Simulation summary

[r2SCAN] Al1 C2 Ta1 Ti2 [P6_3/mmc]: field gradient Vzz (C) = 0.38 ×10²¹ V/m², field gradient's asymmetry (C) = 0.00
[r²SCAN+rVV10] Mn1 Na2 Pa2 Se6 [C2/m]: field gradient Vzz (Na) = -0.166 ×10²¹ V/m², field gradient's asymmetry (Na) = 0.21, quadrupole coupling size (Na) = 0.418 MHz, highest NQR line (Na) = 0.210 MHz, field gradient Vzz (Mn) = -1.95 ×10²¹ V/m², field gradient's asymmetry (Mn) = 0.37